Calculated properties

Task: estimate the r²SCAN+rVV10 result for Sn4TeS3 (No. 6).
Answer: unit cell volume 214.2 Å³, number of formula units Z 1 and volume per atom 26.77 Å³

Q: What does r2SCAN meta-GGA give for titanium monotelluride (TiTe) (No. 194)?
A: The cell volume V (4 atoms) is 92.72 Å³ and the volume per atom is 23.18 Å³.

Q: What does r2SCAN meta-GGA give for RhNaTeO6 (No. 163)?
A: The volume of the unit cell is 234.7 Å³ and the number of atoms in the cell is 18.

Task: estimate the GFN1-xTB (tight binding) result for MoWS3Se (No. 6).
Answer: unit cell volume 213.1 Å³ and number of formula units Z 2

Q: What does DFT (PBEsol) give for ordered Cd0.75Zn0.25S (No. 166)?
A: The volume of the conventional unit cell (hexagonal axes, 24 atoms) is 448.0 Å³ and the volume per atom is 18.66 Å³.

Q: What does r2SCAN meta-GGA give for InPdSr (No. 62)?
A: The unit cell volume is 298.9 Å³ and the number of atoms in the cell is 12.

Task: estimate the r2SCAN meta-GGA result for RuAl2O6 (No. 62).
Answer: conventional cell volume (36 atoms) 371.9 Å³ and volume per atom 10.33 Å³

Q: What does r2SCAN meta-GGA give for YTlTe4 (No. 140)?
A: The volume of the conventional unit cell (Z = 4) is 816.2 Å³ and the volume per atom is 34.01 Å³.